| Formula | Symmetry | Theory | Remark | Result |
|---|---|---|---|---|
| GeSbBr8 | #2 | r2SCAN+rVV10 | - | unit cell volume (40 atoms) 1328 Å³; volume per atom 33.21 Å³ |
| CsDyZnTe3 | #63 | vdW-DF3-opt2 | - | unit-cell volume 840.7 Å³; number of formula units Z 4 |
| PbGeP2 | I-42d | r2SCAN | - | unit cell volume 382.6 Å³; number of atoms in the cell 16; volume per atom 23.91 Å³ |
| Hg3TaF6 | #12 | r2SCAN+rVV10 | - | unit-cell volume (20 atoms) 327.8 Å³; volume per atom 16.39 Å³ |
| SrAg2S2 | #139 | SevenNet-0 (machine-learned potential) | - | cell volume 218.5 Å³; number of formula units Z 2 |
| RbB2F7 | #5 | r2SCAN+rVV10 | - | volume of the conventional unit cell (20 atoms) 273.8 Å³; volume per atom 13.69 Å³ |
| SiO2 | I41/amd | LAK | - | conventional cell volume (12 atoms) 103.0 Å³ |
| α-AlF3 | R-3c | PBEsol | - | unit-cell volume (hexagonal axes) 265.0 Å³; number of formula units Z 6 |
| ScAgV2O7 | #5 | r2SCAN | - | cell volume V 302.1 Å³; number of formula units Z 2 |
| Sr9Ru16O48(O2)2 | #2 | r2SCAN | - | unit-cell volume (Z = 1) 1073 Å³ |
| Cs4BaU3O12 | #166 | r2SCAN | - | conventional cell volume (hexagonal axes, 60 atoms) 1121 Å³ |
| SrCa2As2 | #164 | r2SCAN+rVV10 | - | unit cell volume 151.0 Å³; number of formula units Z 1 |
| V3In | P63/mmc | PBE | - | cell volume V (Z = 2) 126.0 Å³ |
| MnCoPd2Ge8 | I4mm | PBEsol | not the ground state | unit-cell volume 375.2 Å³; number of formula units Z 2 |
| pyrochlore Gd2Sn2O7 | - | rigid-ion Morse (force field) | - | cell volume V 1182 Å³; number of formula units Z 8 |
| Mg2Y2Pd8SnPb3 | #8 | PBEsol | - | unit cell volume (Z = 2) 586.9 Å³; volume per atom 18.34 Å³ |
| C16H11N5S2 | #2 | r2SCAN+rVV10 | - | volume of the unit cell (68 atoms) 710.6 Å³ |
| MnPtSe4 | C2/m | BEEF-vdW | doubtful: it relaxed to a cell whose proportions differ from the given one's by over 8% | volume of the unit cell 292.5 Å³; number of atoms in the cell 12 |
| NbVCO | R3m | r2SCAN | - | volume of the conventional unit cell (hexagonal axes, 12 atoms) 124.9 Å³ |
| HfNb2Ga2 | #127 | r2SCAN | - | cell volume V 174.1 Å³; number of atoms in the cell 10; volume per atom 17.41 Å³ |
| AgC2N3 | #63 | HSE06+D3 | doubtful: two programs disagree under rev-vdW-DF2 | unit cell volume 370.7 Å³; number of formula units Z 4 |
| C30H36Br2N2O4 | #2 | PET-OMAD-S+D3(BJ) (machine-learned potential) | - | cell volume 659.1 Å³; number of atoms in the cell 74 |
| ZrSn2Se4 | #55 | r2SCAN | - | unit cell volume (14 atoms) 424.6 Å³; volume per atom 30.33 Å³ |
| AgCu2I4 | #111 | GFN1-xTB (tight binding) | - | unit cell volume (Z = 1) 232.1 Å³; volume per atom 33.15 Å³ |